Simulation summary

* rhombohedral N7V6W in R-3, no. 148: r2SCAN meta-GGA unit cell volume (hexagonal axes, Z = 3) 372.4 Å³
* orthorhombic P2Ru2Se in Pnma, no. 62: r2SCAN+rVV10 unit cell volume (20 atoms) 306.4 Å³
* Gd2Rh2Hg in P4/mbm: r2SCAN+rVV10 unit cell volume (10 atoms) 208.3 Å³
* rhombohedral LiO6RbTa2 in R3m, no. 160: SevenNet-l3i5 (machine-learned potential) unit cell volume (hexagonal axes) 395.6 Å³, number of formula units Z 3, volume per atom 13.19 Å³
* SnHgSeTe in P4/mmm: DFT (PBE) unit cell volume 116.0 Å³, number of formula units Z 1
* HfZrTaVTe8 in P2/m: PBE+D3(BJ) unit cell volume 318.2 Å³, number of formula units Z 1
* orthorhombic CHf2N in Pmmn, no. 59: r2SCAN+SOC unit cell volume (Z = 2) 96.22 Å³
* SrZrN2 in R-3m: DFT (PBE) unit cell volume (hexagonal axes, 12 atoms) 176.4 Å³
* Co2Pd2Ni3 in R3m: DFT (PBEsol) unit cell volume (hexagonal axes, Z = 3) 247.3 Å³, volume per atom 11.78 Å³
* trigonal Bi2O6Sr in P-31m, no. 162: r2SCAN+rVV10 unit cell volume 142.0 Å³, number of atoms in the cell 9
* cubic perovskite KMnF3 in Pm-3m: SCAN unit cell volume (Z = 1) 72.45 Å³
* SeO2 in P212121: PET-MAD-S 1.6 (machine-learned potential) unit cell volume (Z = 4) 182.6 Å³, volume per atom 15.21 Å³
* rhombohedral Ag6O6P2SSe in R3, no. 146: r2SCAN meta-GGA unit cell volume (hexagonal axes) 811.6 Å³, number of formula units Z 3
* orthorhombic AgAlMg in Imma, no. 74: SevenNet-0 (machine-learned potential) unit cell volume (Z = 4) 223.8 Å³
* monoclinic C9H4BrN3S2 in P21/c, no. 14: SevenNet-l3i5+D3(BJ) (machine-learned potential) (remark: doubtful: it relaxed to a cell whose proportions differ from the given one's by over 8%) unit cell volume (76 atoms) 951.1 Å³
* tetragonal CoCuNi in I4mm, no. 107: DFT (PBEsol) unit cell volume (6 atoms) 64.24 Å³, volume per atom 10.71 Å³
* tetragonal CI4 (carbon tetraiodide) in I-42m, no. 121: PET-OMat-S+D3(BJ) (machine-learned potential) unit cell volume (Z = 2) 360.2 Å³
* α-silicon nitride: DFT (PBEsol) unit cell volume (Z = 4) 294.9 Å³
* orthorhombic Se5Ta2 in Pmmn, no. 59: rVV10 unit cell volume 455.6 Å³, number of formula units Z 2
* tetragonal BCo6PbSn in P42/mmc, no. 131: DFT (PBEsol) unit cell volume 212.7 Å³, number of atoms in the cell 18
* monoclinic FeLi4O12Te3 in P2, no. 3: PBE+U unit cell volume 226.6 Å³, number of atoms in the cell 20, volume per atom 11.33 Å³
* monoclinic CdHgSe3Zn in Cc, no. 9: DFT (PBEsol) unit cell volume (Z = 4) 629.3 Å³
* monoclinic Cu2GeTe3 (copper germanium telluride) in Cm, no. 8: HSEsol unit cell volume 312.8 Å³, number of formula units Z 2
* rhombohedral Se2SnZn in R-3m, no. 166: DFT (PBEsol) unit cell volume (hexagonal axes, 12 atoms) 265.4 Å³
* tetragonal Co2Si (dicobalt silicide) in I4/mcm, no. 140: r2SCAN meta-GGA unit cell volume 131.6 Å³, number of formula units Z 4
* trigonal H2SeSr2 in P-3m1, no. 164: BEEF-vdW unit cell volume 116.6 Å³, number of atoms in the cell 5, volume per atom 23.31 Å³
* rhombohedral BGa5InN7 in R3m, no. 160: DFT (PBEsol) unit cell volume (hexagonal axes) 468.4 Å³, number of atoms in the cell 42
* rocksalt aluminum nitride: DFT (PBE) unit cell volume 67.81 Å³, number of atoms in the cell 8
* trigonal Ag2S2Sr in P-3m1, no. 164: DFT (PBEsol) unit cell volume 106.3 Å³, number of formula units Z 1, volume per atom 21.25 Å³
* hexagonal Sn3Zr5 in P63/mcm, no. 193: DFT (PBE) unit cell volume 366.4 Å³, number of atoms in the cell 16
* tetragonal N2TeTh2 in I4/mmm, no. 139: optB86b-vdW unit cell volume 217.5 Å³, number of formula units Z 2
* orthorhombic Bi3Ca2 in Immm, no. 71: r2SCAN meta-GGA unit cell volume (Z = 2) 323.9 Å³